Calculated properties

Crystal  Symmetry  System  Theory  Remark  Result
Hg2AsCl2  C2/m  -  r2SCAN+rVV10  -  formation energy -0.60 eV/atom
P-6m2 WN(0001) on P63/mmc BaAgSb(0001)  -  -  r2SCAN+rVV10  -  shortest interatomic distance across the interface 2.63 Å; interface dipole (ID) 5.66 eV
RuAl₂(001) covered by ZnSe(110), coincidence cell 2  -  -  r2SCAN+rVV10  -  work of separation 1.22 J/m^2; shortest interatomic distance across the interface 2.45 Å; interface dipole (ID) 0.0133 eV
Ba₂ScO₃  Immm  +0.75% uniaxial strain along [001]  DFT-PBEsol  -  V/N 18.0 A^3/atom
C3H5LiO2  P21/c  -  r2SCAN+rVV10  -  C46 2.3 GPa
Ta₂SeS₂  P2₁/m  -  DFT-r2SCAN  -  average Bader charge of Ta 1.55 e; average Bader charge of Se -1.03 e; average Bader charge of S -1.03 e
YPdTeO₆  P3̄1c  -  DFT-HSE06  -  maximum absolute local magnetic moment on Pd (atomic-sphere integration) 0.58 Bohr magnetons
TlH₂PO₄  P2₁/c  p-type carriers  HSE06+SOC  -  maximum power factor divided by relaxation time at 300 K 8.7 ×10¹⁰ W/(m K² s); maximum power factor divided by relaxation time at 600 K 21 ×10¹⁰ W/(m K² s); maximum power factor divided by relaxation time at 900 K 29 ×10¹⁰ W/(m K² s)
C16H26NiO2S4  P-1  -  r2SCAN+rVV10  -  average Bader charge of Ni 0.58 e; average Bader charge of H 0.01 e; average Bader charge of C 0.08 e; average Bader charge of O -1.14 e; average Bader charge of S 0.02 e
SrAl2Se4  Cccm  Tb on Sr's site, in the growth that favours it most  r2SCAN+rVV10 with HSE06 band edges  -  defect formation energy ΔHD,q (q = +1, EF = EV) -1.64 eV; defect formation energy ΔHD,q (q = 0, EF = EV) 1.54 eV; defect formation energy ΔHD,q (q = -1, EF = EV) 5.37 eV; defect formation energy ΔHD,q (q = -2, EF = EV) 9.45 eV; defect formation energy ΔHD,q (q = -3, EF = EV) 13.85 eV
NiZnC₄N₄  P4₂/mcm  at 3 GPa  r2SCAN0  -  calculated E_gap 6.08 eV
Ag₂GeS₃(100) covered by Pb(110)  -  -  r2SCAN+rVV10  -  shortest interatomic distance across the interface 2.92 Å; interface dipole (ID) -0.907 eV
La₆GaSi₂  Immm  -  DFT-r2SCAN  -  real part of the dielectric constant at a wavelength of 633 nm -2.8; ε2 at 633 nm 22
amorphous Ni₆₃Zr₃₇ (at.%)  -  -  DFT-r2SCAN  a learned potential made the glass  ρ (Kubo-Greenwood, 300 K) 169 micro-ohm cm
RbInO₂(101̄1)  R3̄m  -  r2SCAN+rVV10  -  surface energy γ 0.81 J/m^2
TiS  P6₃/mmc  S-site Br (Br_S), 1 in 18  DFT-r2SCAN  -  density of states N(E) averaged over approximately EF ± 0.4 eV 0.633 states/eV per atom
Hf₂Mn₃Ga  R3̄m  -0.5% biaxial strain in the (0001) plane  DFT-HSE06  -  lowest zone-center optical phonon frequency (negative if imaginary) 123.6 1/cm
BaAg₂GeSe₂S₂  C2  -  r2SCAN+rVV10  -  size of the Ge NMR quadrupolar coupling CQ 9.99 MHz; highest Ge NQR frequency 1.66 MHz; electric field gradient Vzz at Se 28.3 ×10²¹ V/m²; electric field gradient asymmetry η at the selenium nucleus 0.68; electric field gradient Vzz at S 12.7 ×10²¹ V/m²; electric field gradient asymmetry η at the sulfur nucleus 0.66
Cs2NiP2S6  P21/c  -  r2SCAN+rVV10 and HSE06  -  total (electronic + ionic) dielectric constant 7.4
Na₂NbI₆  R3̄  -  r2SCAN+rVV10  -  4d-projected electron count per Nb site in the occupied bands 3.8; DOS-weighted average of E − E_VBM over occupied Nb 4d states -2.97 eV; 5p-projected electron count per I site in the occupied bands 5.3; DOS-weighted average of E − E_VBM over occupied I 5p states -2.44 eV
Ca2VPt4Ge3  P-4m2  -  DFT-r2SCAN  -  logarithmic volume derivative of the magnetic moment 1.67
Na₄CdU₃N₈  R3̄m  Na-site Eu (Eu_Na), site 3a at 0 0 0, in equilibrium with the phases into which the crystal would decompose  r2SCAN with HSE06 band edges  further charges may be stable  energy of defect formation with the Fermi level at the gap centre -0.07 eV
Y₅Ir₄In  P4/mmm  iridium-193 Mössbauer spectra  DFT-r2SCAN  -  average Mössbauer isomer shift (IS) referenced to iridium metal 1.42 mm/s
BaMoO₄(001) covered by Ba₂SnO₄(001)  -  -  r2SCAN+rVV10  -  work of separation 0.613 J/m^2; shortest interatomic distance across the interface 2.74 Å; interface dipole (ID) -1.28 eV
Cu₃Ag  P2₁/m  -  DFT-r2SCAN  -  3d-projected electron count per Cu site in the occupied bands 9.8; centroid of the occupied Cu 3d PDOS (EF = 0) -2.81 eV; 4d-projected electron count per Ag site in the occupied bands 9.8; centroid of the occupied Ag 4d PDOS (EF = 0) -5.27 eV
InSnBr2Cl  Imm2  -  r2SCAN+rVV10  -  electron band mass 0.26 m_e
FeAlO₃  C2/m  -  r2SCAN+U  -  formation energy -2.49 eV/atom
GeSiON2  Cm  -  DFT-r2SCAN  -  frequency of the most intense Raman mode 251 1/cm; area % of the strongest Raman peak 40; scattering efficiency of the most intense Raman band 110 ×10⁻⁹ per cm per sr; Raman scattering efficiency integrated over the whole spectrum 270 ×10⁻⁹ per cm per sr; mean ε∞ 3.51
LiNp₂F₈  C2/m  -  r2SCAN+U  -  distance to the convex hull 73 meV per atom; crystal density 6.36 g cm⁻³
BaSrMgTaO6  F-43m  -  DFT-r2SCAN  -  calculated full band gap of the gapped spin channel 5.01 eV
CsTlCaCl₆  P312  -  r2SCAN+rVV10  -  DOS-weighted average of E − E_VBM over occupied Cl 3p states -0.79 eV
TaC(100) covered by Ti₃AlC(100)  -  -  r2SCAN+rVV10  -  work of separation 2.97 J/m^2; shortest interatomic distance across the interface 1.45 Å; Φ(Ti₃AlC) − Φ(TaC) 0.686 eV